GeTeSe (P21/m); r2SCAN with spin-orbit coupling; E_inv (r2SCAN, negative for inverted bands): -0.85 eV